Compound, Symmetry, Method, Remark, K/G, Compressional wave velocity [km s⁻¹], Shear-wave speed cs [km s⁻¹], Debye velocity [km s⁻¹], Debye temperature [K], Lower limit of lattice thermal conductivity [W/mK]
Sr2AlVO5, Ima2, r2SCAN+U, -, 1.90, 6.99, 3.89, 4.33, 547, 1.5
C2H3Cl3, Pnma, r2SCAN+rVV10, -, 1.60, 3.01, 1.76, 1.95, 233, 0.59
Ba3CuRu2O9, P21/m, r2SCAN, -, 2.19, 5.15, 2.74, 3.07, 381, 1.0
ScHfCoRu, P4mm, r2SCAN, "metallic, and in good metals electrons carry most of the heat", 1.75, 5.15, 2.93, 3.26, 383, 0.96
TiV5, P-1, r2SCAN, "metallic, and in good metals electrons carry most of the heat", 2.54, 6.03, 3.06, 3.43, 424, 1.2
YIn3Te4, R-3m, r2SCAN+rVV10, "metallic, and in good metals electrons carry most of the heat", 2.21, 3.10, 1.65, 1.84, 173, 0.36
CaCuF6, P-1, r2SCAN, -, 2.58, 4.23, 2.14, 2.40, 307, 0.87
Sr2Ca2Mn3TiO12, Pm, r2SCAN+U, -, 1.73, 8.13, 4.64, 5.16, 693, 2.0